First-principles data

With DFT-r2SCAN, we obtain for ScZr2Sn2 in P4/mbm, no. 127 a unit cell volume of 231.3 Å³ and a number of formula units Z of 2. With r2SCAN+U, we obtain for Cs2Hg3NiO6 in R-3 a unit cell volume (hexagonal axes) of 699.8 Å³ and a number of formula units Z of 3. With DFT-r2SCAN, we obtain for Fe7P4 in P-6m2, no. 187 a unit cell volume of 127.3 Å³, a number of formula units Z of 1 and a volume per atom of 11.57 Å³. With r2SCAN+D3(BJ), we obtain for C2H4Sb4 in Cc, no. 9 a unit cell volume of 798.0 Å³, a number of formula units Z of 4 and a volume per atom of 19.95 Å³. With TPSS, we obtain for Mg2AgAu in P4/mmm, no. 123 a unit cell volume of 71.53 Å³, a number of atoms in the cell of 4 and a volume per atom of 17.88 Å³. With DFT-r2SCAN, we obtain for LaBiCu2S4 in Pm, no. 6 a unit cell volume (Z = 1) of 177.3 Å³. With DFT-PBEsol, we obtain for LiRh4ZnGa2 in P4/mmm, no. 123 a unit cell volume (8 atoms) of 103.5 Å³ and a volume per atom of 12.94 Å³. With MACE-MPA-0 (machine-learned potential), we obtain for Li9Zn2 in C2/m a unit cell volume of 382.0 Å³, a number of formula units Z of 2 and a volume per atom of 17.36 Å³. Calculations on Ti2NbSn in P42/mmc with DFT-r2SCAN yield a unit cell volume (Z = 2) of 146.5 Å³. With DFT (LDA), we obtain for Ni2Si in I4/mmm, no. 139 a unit cell volume (6 atoms) of 70.22 Å³. Calculations on Be2FeAl3O8 in P2_1/m, no. 11 with r2SCAN+U yield a unit cell volume of 237.4 Å³, a number of formula units Z of 2 and a volume per atom of 8.480 Å³. With PBE+U, we obtain for Tl5VF9 in Pmc2_1, no. 26 a unit cell volume of 615.9 Å³ and a number of atoms in the cell of 30.